[r2SCAN+rVV10] Hf₅Al₃N (101̄0) deposited on Al (110): work of separation = 2.79 J/m², minimum atom–atom distance between film and substrate = 2.61 Å, contact potential V_c = 0.495 eV